DFT results

Formula, Symmetry, Method, Result
TaInS2, #187, r²SCAN, cell volume V (Z = 1) 83.67 Å³
ScGaAl, #187, GGA-PBEsol, cell volume V 52.11 Å³; number of atoms in the cell 3; volume per atom 17.37 Å³
MoPd5Te, P4/mmm, GGA-PBEsol, volume of the unit cell (Z = 1) 117.4 Å³
Ru2CuAl2Ga, #139, GGA-PBEsol, volume of the conventional unit cell (24 atoms) 316.4 Å³
LaZr3Si4, Pm, GGA-PBE, volume of the conventional unit cell 157.2 Å³; number of formula units Z 1
Cr2Sn2S5, #7, r²SCAN+rVV10, unit cell volume 1488 Å³; number of atoms in the cell 72
Sc4C, #64, TM, volume of the unit cell 404.5 Å³; number of atoms in the cell 20; volume per atom 20.23 Å³
NbAlF5, #12, r²SCAN, unit cell volume 181.6 Å³; number of atoms in the cell 14; volume per atom 12.97 Å³
Cd2STe, R3m, HSE06, volume of the unit cell (hexagonal axes) 723.9 Å³; number of formula units Z 6; volume per atom 30.16 Å³
Zr4Sb3, I-43d, r²SCAN, conventional cell volume (Z = 4) 645.1 Å³; volume per atom 23.04 Å³
BaTeO3, #11, PET-OMat-S (machine-learned potential), volume of the unit cell (Z = 2) 196.3 Å³
NaPbScF6, #163, r²SCAN, conventional cell volume (Z = 2) 283.5 Å³
Ba5SrTe6, C2/m, r²SCAN+rVV10, conventional cell volume (24 atoms) 1011 Å³; volume per atom 42.14 Å³
Ru2SnPb3, #42, OFR2, conventional cell volume (Z = 4) 500.6 Å³; volume per atom 20.86 Å³
Ti2Rh2BiAs, #115, r²SCAN, unit cell volume 110.6 Å³; number of formula units Z 1
Sr2Tl3GaP4, #8, PET-MAD-S 1.6 (machine-learned potential), unit cell volume 530.1 Å³; number of formula units Z 2
Cs4Li2Pr4Bi5, #164, r²SCAN, volume of the unit cell 705.6 Å³; number of atoms in the cell 15; volume per atom 47.04 Å³
Pb7CdSn8Te16, #8, HSEsol, unit-cell volume 2032 Å³; number of formula units Z 2
SnO, #64, rVV10, cell volume V 300.4 Å³; number of formula units Z 8
ZrTaMo2, #225, revTPSS, volume of the unit cell 275.8 Å³; number of formula units Z 4; volume per atom 17.24 Å³
Ra2Ba4Au3Sb3, #38, r²SCAN+rVV10, unit cell volume (24 atoms) 893.5 Å³
NbTa2C2, R-3m, OFR2, "unit cell volume (hexagonal axes, 15 atoms) 190.7 Å³"
MoWO6, #99, GGA-PBE, volume of the unit cell 115.5 Å³; number of formula units Z 1
C8H6IN, #2, HSE06+D3, unit cell volume 400.4 Å³; number of atoms in the cell 32